First-principles data

- HgZnSe2 (I-42d), Zn vacancy: r2SCAN+rVV10 with HSE06 band edges (0/2+) transition level above the valence band 0.13 eV, (0/2+) transition level below the conduction band 0.87 eV, (2−/0) transition level above the valence band 0.40 eV, (2−/0) transition level below the conduction band 0.60 eV
- RuIn3 (P42/mnm), +3% biaxial strain in the (110) plane, other dimensions held: PET-OMat-S+D3(BJ) (machine-learned potential) strain-induced change in total energy 24.20 meV/atom, mean biaxial stress (tension positive) 5.373 GPa
- ZrSnF6 (P2/c): r2SCAN+rVV10 phonon free energy at 50 K 48 meV/atom, phonon free energy at 100 K 45 meV/atom, phonon free energy at 200 K 32 meV/atom, phonon free energy at 298 K 10 meV/atom, phonon free energy at 600 K -97 meV/atom, phonon free energy at 1000 K -297 meV/atom
- BaTi2F10 (barium titanium fluoride) (C2/c): r2SCAN highest LO frequency of the IR-active modes 740 1/cm
- LaCu2O4 (lanthanum copper oxide) (I4_1/a): SevenNet-l3i5 (machine-learned potential) heat of formation -1.65 eV atom⁻¹
- intermetallic ZnAl3 (Pm-3m), spin-orbit: if heavy: r2SCAN with the coupling to phonons electronic heat capacity coefficient calculated with r2SCAN, after any correction for spin-orbit interaction 4.93 mJ/(mol K²)
- SbSeS5 (P1): r2SCAN+SOC S (undoped, τ ∝ 1/DOS, 900 K) -939 μV/K
- intermetallic RuNi2Cu (P-6m2), (11-20) in-plane biaxial strain of -0.5%: r2SCAN lowest zone-centre optic mode frequency (negative when imaginary) 98.29 1/cm